DFT results

Calculations on monoclinic MgC2 [#12] with r2SCAN yield a volume of the unit cell (Z = 4) of 144.5 Å³.
Calculations on tetragonal Ag4SnTe4 [#121] with PBEsol yield a volume of the unit cell (Z = 2) of 511.4 Å³.
Calculations on monoclinic Rh2CoSe6 [#12] with PBEsol yield a volume of the unit cell of 323.3 Å³, a number of formula units Z of 2 and a volume per atom of 17.96 Å³.
Calculations on orthorhombic HfGeO4 [#65] with PBEsol yield a volume of the unit cell of 132.6 Å³ and a number of atoms in the cell of 12.